Calculated properties

DFT-r2SCAN gives ordered In0.5Ga1.5O3 in Cm, no. 8 a hole Fröhlich polaron binding energy of 310 meV and a large-polaron binding energy for electrons of 83 meV.

DFT-r2SCAN gives PrCdSbO in P4/nmm, no. 129 a hole Fröhlich polaron binding energy of 31 meV and a large-polaron binding energy for electrons of 48 meV.